When OsNdO4 (Pna2_1) is calculated with r2SCAN, the absolute local spin moment on Os with SOC included and 4f moments omitted is 1.09 Bohr magnetons.
We ran LDA on IrMn (Pmma) and found that its near-Fermi-level density of states (DOS, window half-width ≈ 0.4 eV) is 0.880 states/eV per atom and its maximum site-projected spin moment is 1.080 Bohr magnetons.
We ran r2SCAN+rVV10 on C14H10N4 (P2_1/c) and found that its occupation n_2p per C atom is 2.7, its C 2p-band center vs. VBM (occupied states) is -4.42 eV, its occupation n_1s per H atom is 0.6, its H 1s-band center vs. VBM (occupied states) is -4.91 eV, its occupation n_2p per N atom is 3.5 and its N 2p-band center vs. VBM (occupied states) is -2.42 eV.
When wurtzite ZnTe (P6_3mc) (-1.5% equibiaxial strain in (11-20)) is calculated with HSE06, the electron band mass is 0.15 mₑ. In experiments on unstrained ZnTe (F-43m), the electron mass is 0.12 m_e (average weighted mass).
When Pd7Gd3P4 (C2/m) is calculated with r2SCAN, the occupation n_3p per P atom is 3.7 and the normalized first moment of the occupied P 3p projected density of states about EF is -4.06 eV.
We ran PBEsol on Fe2TeSeS2 (Pm) (at 8 GPa) and found that its theoretical energy band gap is 0.0 eV.
When Zn5Mg5Ba2 (Pmmm) is calculated with r2SCAN, the interband ε2 at 3 eV is 9.5 and the interband ε2 at 5 eV is 2.4.
When Bi2RuTiO6 (R-3m) is calculated with r2SCAN, the average volume per atom is 13 A^3/atom.